Simulation summary

1. CdMn$_{3}$Te$_{4}$ (space group R3m, #160): PBE unit cell volume (hexagonal axes, Z = 3) 799.4 Å³
2. ilmenite CdSnO$_{3}$ (space group R-3, #148): PBEsol unit cell volume (hexagonal axes, 30 atoms) 391.8 Å³, volume per atom 13.06 Å³
3. GePbSi2C3Sn (space group Cm): HSE06 unit cell volume (Z = 2) 250.9 Å³
4. Ba$_{2}$TiPbO$_{6}$ (space group Amm2, #38): LDA+U unit cell volume (20 atoms) 278.0 Å³
5. Cu$_{2}$CoSnSe$_{4}$ (space group C2, #5): PBE unit cell volume (Z = 2) 370.7 Å³
6. CdHg$_{4}$S$_{5}$ (space group R3m, #160): SevenNet-0 (machine-learned potential) unit cell volume (hexagonal axes) 808.9 Å³, number of formula units Z 3
7. Ti2Ir2Rh3Pt (space group Fmmm): HSEsol unit cell volume 438.9 Å³, number of formula units Z 4
8. Ta$_{2}$Ni$_{3}$S$_{8}$ (space group Pbam, #55): r2SCAN+rVV10 unit cell volume 472.4 Å³, number of formula units Z 2
9. LuMgRhSn (space group F-43m, #216): PBE unit cell volume (Z = 4) 306.1 Å³
10. AuInTe$_{4}$ (space group C2/m, #12): MS-B86bl unit cell volume (12 atoms) 341.0 Å³
11. AlB$_{3}$O$_{6}$ (space group P6$_{3}$/mmc, #194): r2SCAN+rVV10 unit cell volume 225.8 Å³, number of formula units Z 2
12. Li2RaGeTe4 (space group I-42m): HSE06 unit cell volume 532.5 Å³, number of atoms in the cell 16, volume per atom 33.28 Å³
13. BaZnSe$_{2}$ (space group P4$_{2}$/m, #84): r2SCAN unit cell volume (8 atoms) 284.8 Å³
14. CaHF (space group P4$_{2}$22, #93): HSE06 unit cell volume 162.4 Å³, number of formula units Z 4, volume per atom 13.53 Å³
15. rock-salt NaBr (space group Fm-3m): MACE-MPA-0 (machine-learned potential) unit cell volume 220.7 Å³, number of atoms in the cell 8
16. PNO (space group P32): SevenNet-l3i5 (machine-learned potential) unit cell volume 104.2 Å³, number of atoms in the cell 9
17. Ba$_{2}$SbBr (space group R-3m, #166): r2SCAN unit cell volume (hexagonal axes, 12 atoms) 513.6 Å³, volume per atom 42.80 Å³
18. Ba4PdAu3 (space group Pmm2): r2SCAN unit cell volume (8 atoms) 263.4 Å³, volume per atom 32.93 Å³
19. SiSn (space group I-4m2): GFN1-xTB (tight binding) unit cell volume (4 atoms) 75.63 Å³
20. GaTaC$_{2}$ (space group R3m, #160): PET-MAD-S 1.6 (machine-learned potential) unit cell volume (hexagonal axes) 161.4 Å³, number of formula units Z 3, volume per atom 13.45 Å³
21. Tl$_{2}$PbSnF$_{6}$ (space group P1, #1): r2SCAN+rVV10 unit cell volume (Z = 1) 185.8 Å³
22. Mn2WN3 (space group Cm): r2SCAN unit cell volume 296.6 Å³, number of formula units Z 4
23. Cs$_{2}$KLaI$_{6}$ (space group Fm-3m, #225): PET-MAD-S 1.6+D3(BJ) (machine-learned potential) unit cell volume 2104 Å³, number of atoms in the cell 40, volume per atom 52.61 Å³
24. Zn2Ni3SbO8 (space group R-3m): r2SCAN+U unit cell volume (hexagonal axes) 450.7 Å³, number of formula units Z 3